DFT results

Q: What does PBEsol give for B4P2BiSb (space group P-4m2) (remark: without LO-TO splitting)?
A: The highest Γ-point phonon frequency is 697 1/cm.

Q: What does r²SCAN+U give for B2 Ca1 Mn1 O5 (space group P2₁/c, #14) (remark: without LO-TO splitting)?
A: The highest Γ-point phonon frequency is 1448 1/cm.

Task: estimate the r²SCAN result for Ba1 O8 Si1 V2 (space group P3̄, #147) (remark: without LO-TO splitting).
Answer: highest Γ-point phonon frequency 1006 1/cm

Task: estimate the SevenNet-l3i5 (machine-learned potential) result for O1 Ti6 (space group P3̄1m, #162) (+2% biaxial strain in the (11-20) plane, other dimensions held) (remark: without LO-TO splitting).
Answer: highest Γ-point phonon frequency 412 1/cm

Q: What does PBEsol give for Ba1 Sr2 Zn1 (space group P4/mmm, #123) (remark: without LO-TO splitting)?
A: The highest Γ-point phonon frequency is 109 1/cm.

Q: What does vdW-DF3-opt1 give for Hf2Pt2GaBi (space group P-4m2) (remark: without LO-TO splitting)?
A: The highest Γ-point phonon frequency is 182 1/cm.

Task: estimate the LDA result for CsScS2O8 (space group P-3m1) (on the lattice of RbScS2O8) (remark: without LO-TO splitting).
Answer: highest Γ-point phonon frequency 1308 1/cm

Q: What does r²SCAN give for BiCu2O2(PO4) (space group Pnma) (remark: without LO-TO splitting)?
A: The highest Γ-point phonon frequency is 1135 1/cm.